First-principles data

cubic LuNi<sub>4</sub>Cd in F-43m
functional: r2SCAN
total magnetic moment per atom: 0.00 Bohr magnetons per atom

cubic K<sub>2</sub>BiTeO<sub>6</sub> in Fm-3m
functional: r2SCAN
total magnetic moment per atom: 0.00 Bohr magnetons per atom

ScReB2 in Pnma
functional: r2SCAN
total magnetic moment per atom: 0.00 Bohr magnetons per atom

PbFCl-type NdSF
functional: PBE
remark: 4f moments left out
total magnetic moment per atom: 0.00 Bohr magnetons per atom